According to r2SCAN+rVV10, a scheelite-type CaWO$_4$(101)/monoclinic BiVO$_4$(11-1) stack, fit 2 has an interfacial work of separation of 1.50 J m⁻², a closest atomic contact across the interface of 2.43 Å and an interface dipole of -0.761 eV.

At the DFT-r2SCAN level, InCu$_6$O$_8$ (No. 225) shows a largest site-resolved magnetic moment of 0.54 Bohr magnetons, a net magnetization of 0.05 T, a magnitude of the spin polarisation of the Fermi-level density of states of 4 % and an energetic preference for ferromagnetism over the lowest-lying alternative ordering of -44 meV per magnetic atom.

At the DFT-r2SCAN level, OsAlBaO$_6$ (No. 149) shows a volume per atom of 14.2 A^3/atom.

At the DFT-r2SCAN level, Sr(OH)Br (C2/m) shows a highest polar longitudinal optical phonon frequency of 3793 1/cm.

According to DFT-r2SCAN, Zr$_5$C$_2$N$_3$ (No. 187) has a formation energy of -1.07 eV per atom.

At the DFT-HSE06 level, SnFeSbO$_6$ (No. 163) shows a calculated direct band gap of 3.51 eV and a calculated SOC-corrected band gap of 3.50 eV.

At the r2SCAN+U level, SnNpInCl$_6$ (No. 163) shows a local magnetic moment on Np of 3.71 Bohr magnetons.

According to DFT (LDA), AlPd$_4$Mg$_3$ (No. 139) has a density of states within about 0.2 eV of the Fermi energy of 0.396 states/eV per atom.

At the r2SCAN+rVV10 level, HfLi$_2$Fr$_2$Te$_4$ (No. 21) shows a first-neighbor distance r(Hf–Te) of 2.72 Å, a first-neighbor distance r(Li–Te) of 2.81 Å and a first-neighbor distance r(Fr–Te) of 4.00 Å.

At the rev-vdW-DF2 level, W$_3$TaS$_5$Te$_3$ (No. 156) shows a formation energy of -0.63 eV per atom.

According to r2SCAN with HSE06 band edges, a N substitutional on S in In$_5$RbS$_8$ (No. 12) (4i site at (0.08, 0, 0.63), under the growth conditions most favorable for the defect) has a formation energy in the +3 charge state with the Fermi level at the valence band maximum of 0.26 eV, a formation energy in the +2 charge state with the Fermi level at the valence band maximum of 0.74 eV, a formation energy in the +1 charge state with the Fermi level at the valence band maximum of 1.50 eV and a formation energy in the -1 charge state with the Fermi level at the valence band maximum of 3.94 eV.

According to r2SCAN+rVV10, C$_{10}$H$_6$N$_8$ (No. 14) has an electron effective mass m$_n$* (density of states) of 3.0 m_0, an effective DOS N$_c$ (T = 300 K) of 1.3e+20 cm⁻³, a spacing of the two lowest CBs of 0.00 eV, a hole eff. mass of 7.1 m_0, a hole DOS mass m$_{dh}$ of 10 m_0 and a N$_V$ (300 K) of 8.1e+20 cm⁻³.

According to DFT-r2SCAN, SnInZn$_2$Ba (No. 129) has a σ$_{abs}$/V for a small spherical nanoparticle in water at λ = 400–700 nm of 12 μm²/μm³ and a σ$_{abs}$/V for a small spherical nanoparticle in water at λ = 700–1350 nm of 6.7 μm²/μm³.

According to DFT-r2SCAN, Al$_2$ZnRh$_4$Ni (No. 123) has a formation energy of -0.71 eV per atom.

According to r2SCAN with HSE06 band edges, Al on Si's site in Ag2ZnSiS4 (Pmn21) (in the growth that favours it most) has a formation energy with the Fermi level at midgap of 0.04 eV.

According to vdW-DF2, a La substitutional on Lu in lutetium polonide (LuPo) (No. 225) (1 of 16 replaced) (remark: doubtful: it includes the strain energy of another functional's geometry) has an energy of substitution of -1.42 eV.

According to DFT-PBEsol, ZnCd$_4$Se$_2$Te$_3$ (No. 160) has a min. optical phonon freq. at Γ (imag. as negative) of 21.86 1/cm, an average κ$_L$ at 300 K of 3.567 W/(m K), a phonon thermal conductivity κ$_{ph}$ in the plane normal to c at 300 K of 3.817 W/(m K) and a directionally averaged lattice thermal conductivity at 300 K without isotope scattering of 3.614 W/(m K).

According to RPBE, the MoTa$_2$N$_2$ (0 0 1) surface (No. 129) (slab: large) has an energy of carbon adsorption with the revised Perdew–Burke–Ernzerhof (RPBE) functional of 1.90 eV, an energy of oxygen adsorption with the revised Perdew–Burke–Ernzerhof (RPBE) functional of -1.35 eV and a carbon adsorption energy minus oxygen adsorption energy calculated with the RPBE functional of 3.25 eV.

According to DFT-r2SCAN, Ag$_2$Fr$_3$F$_6$ (No. 139) has a volume per atom of 22.0 A^3/atom.

At the DFT-r2SCAN level, glassy Fe-Ta-B (17 at.% Ta and 12 at.% B, balance Fe) (remark: a learned potential made the glass) shows a mass density (ρ) of 9.823 g/cm^3, an average coordination number Z of 12.365, a mean nearest-neighbour bond distance of 2.591 Å and a formation energy per atom of 0.065 eV per atom.

According to DFT-r2SCAN, CaCu2GeS4 (I-42m) (remark: signs depend on the cell's orientation) has an electro-optical coefficient r41 of 3.45 pm/V and an electro-optical coefficient r63 of 1.44 pm/V.

At the DFT-r2SCAN level, SnNaF$_5$ (No. 15) shows a mean Bader basin volume V$_{Bader}$ of Na of 8.6 Å^3, a mean Bader basin volume V$_{Bader}$ of Sn of 9.4 Å^3 and a mean Bader basin volume V$_{Bader}$ of F of 17.6 Å^3.

According to DFT-r2SCAN, LiCaSnN (I4mm) has a plasma energy ħω_p of 4.93 eV, a √⟨v_F²⟩ of 8.48 ×10⁵ m/s, a product of resistivity and mean free path of 18.5 ×10⁻¹⁶ Ω m², a smallest principal plasma frequency of 2.12 eV, a maximum plasma frequency of 5.85 eV and a ρλ product along the best axis of 13.5 ×10⁻¹⁶ Ω m².

At the SOGGA level, Zn$_3$NbZr$_4$ (No. 123) shows a density of states within about 0.4 eV of the Fermi energy of 0.860 states/eV per atom.

According to a dielectric-dependent hybrid + spin-orbit coupling, KTaO$_3$/NaNbO$_3$ on a (001) KTaO$_3$ substrate has a barrier height for holes going from KTaO$_3$ to NaNbO$_3$ of -0.242 eV, a calculated energy gap of KTaO$_3$ of 3.775 eV and a calculated energy gap of NaNbO$_3$ of 3.147 eV.

At the DFT-r2SCAN level, PdSn on Si(111) shows a γ$_{int}$ of 0.57 J m⁻².

At the r2SCAN+rVV10 shifted to the HSE06 gap level, C$_{10}$H$_6$CdN$_{10}$O$_6$ (No. 15) shows a n$_b$(589 nm) of 1.71, a n (λ = 589 nm, E at 27° to a) of 1.75 and a refractive index n for 589 nm light polarised at 45° to the c axis of 2.15.

At the DFT-r2SCAN level, the Zr$_4$HfC$_4$ (2 0 1) surface (No. 12) shows a surface energy γ of 2.25 J m⁻².

At the r2SCAN+rVV10 level, NpTl$_4$O$_5$ (No. 87) shows a bulk modulus of 46 GPa.

At the HSE06 + spin-orbit coupling level, conduction electrons in HgAg$_2$SiSe$_2$S$_2$ (No. 42) shows a S (300 K, doping 1e+18 cm⁻³) of -270 uV/K, a S (300 K, doping 1e+19 cm⁻³) of -105 uV/K and a S (300 K, doping 1e+20 cm⁻³) of -29 uV/K.

At the PET-MAD-S 1.6 (machine-learned potential) level, HfAg$_3$NaTe$_4$ (No. 215) shows a polycrystalline longitudinal sound velocity of 2.603 km s⁻¹, a polycrystalline transverse sound velocity of 1.147 km s⁻¹ and a Debye temperature from elastic constants of 120.7 K.

According to DFT (LDA), MgZn2WP4 (I-42m) has a formation energy of -0.04 eV per atom.